[Boltzmann equation in the hybrid HSE06] Co4CuInTe8 in F-43m (remark: k-mesh untested): ratio of the best direction's lattice thermal conductivity to the worst's at 300 K by the Boltzmann equation in HSE06 = 1.00, lattice thermal conductivity in its worst direction at 300 K by the Boltzmann equation in HSE06 = 6.62 W/(m K), mean lattice thermal conductivity in HSE06 at 300 K = 6.62 W/(m K)
[Boltzmann equation in the hybrid HSE06] InMg2O6Sb in R3: ratio of the best direction's lattice thermal conductivity to the worst's at 300 K by the Boltzmann equation in HSE06 = 1.09, lattice thermal conductivity in its worst direction at 300 K by the Boltzmann equation in HSE06 = 10.34 W/(m K), mean width of the phonons, as a share of their frequency, in HSE06 at 300 K = 1.2 %, mean lattice thermal conductivity at 300 K by the Boltzmann equation in HSE06 = 10.67 W/(m K)
[Boltzmann equation in the hybrid HSE06] KGd2CuS4 in Cmcm (remark: without scattering by spins): ratio of the best direction's lattice thermal conductivity to the worst's at 300 K by the Boltzmann equation in HSE06 = 2.05, lattice thermal conductivity in its worst direction at 300 K by the Boltzmann equation in HSE06 = 1.79 W/(m K), mean lattice thermal conductivity in HSE06 at 300 K = 2.52 W/(m K)